Computed values

rev-vdW-DF2 gives Bi₈Se₅S (space group C2/m) a unit cell volume of 847.8 Å³, a number of formula units Z of 2 and a volume per atom of 30.28 Å³.